Computed values

At the r2SCAN level, CaB2O4-I shows a total spin moment of 0.00 μB/formula unit. At the r²SCAN+U level, URa2F8 (space group C2/m) shows a total spin moment of 2.00 μB/formula unit. At the LDA level, NpO (space group Fm-3m) (remark: other calculations of this phase find no net moment) shows a total spin moment of 3.17 μB/formula unit. According to r²SCAN+rVV10, ScCs2BrF4 (space group P4/mmm) has a total spin moment of 0.00 μB/formula unit. At the PBE level, Fe3Mn3GeP2 (space group P-62m) shows a total spin moment of 2.95 μB/formula unit. According to r²SCAN+U, Cr4CoMgO8 (space group F-43m) has a total spin moment of 0.00 μB/formula unit. At the PBE level, Nb3TiO6 (space group R-3) shows a total spin moment of 0.00 μB/formula unit. At the r2SCAN level, Y3GeS2 (space group P3112) shows a total spin moment of 0.00 μB/formula unit. According to r²SCAN+rVV10, FeMgO3 (space group R-3) (remark: other calculations of this phase find no net moment) has a total spin moment of 2.0 μB/formula unit. According to r2SCAN, ZnCd3Ge4O12 (space group R3) has a total spin moment of 0.00 μB/formula unit. According to rVV10, CdI2-type CoBr2 (remark: other calculations of this phase find no net moment) has a total spin moment of 3.0 μB/formula unit. At the r2SCAN level, RhScMgO4 (space group Imma) shows a total spin moment of 0.00 μB/formula unit. According to r²SCAN+rVV10, In2AgTe3I (space group P1) has a total spin moment of 0.00 μB/formula unit. At the r²SCAN+rVV10 level, CeBa6O8 (space group Fm-3m) shows a total spin moment of 0.00 μB/formula unit. At the r²SCAN+rVV10 level, OsTm4PrTe4 (space group Cm) (remark: 4f moments left out; the magnetic order is undecided) shows a total spin moment of 0.87 μB/formula unit. At the r2SCAN level, MgCsH3 (space group R-3m) shows a total spin moment of 0.00 μB/formula unit. At the r²SCAN-L level, D019 Co3Mo (space group P63/mmc) (remark: other calculations of this phase find no net moment) shows a total spin moment of 1.27 μB/formula unit. At the r²SCAN+rVV10 level, Ho2SeS2 (space group Immm) (remark: 4f moments left out) shows a total spin moment of 0.00 μB/formula unit. At the r2SCAN level, Bi2Sc3S (space group Immm) shows a total spin moment of 0.00 μB/formula unit. At the r2SCAN level, Zr2KO2N (space group R3m) shows a total spin moment of 0.00 μB/formula unit. At the r²SCAN+rVV10 level, LaCa2N (space group P4/nmm) (remark: the magnetic order is undecided) shows a total spin moment of 0.5 μB/formula unit. At the r2SCAN level, Sc3B (space group P63/mmc) (remark: the magnetic order is undecided) shows a total spin moment of 1.2 μB/formula unit. At the r2SCAN level, Ta24BeBa5O66 (space group P1) shows a total spin moment of 0.00 μB/formula unit. According to r2SCAN, GaAuSm (space group Pnma) (remark: 4f moments left out) has a total spin moment of 0.00 μB/formula unit.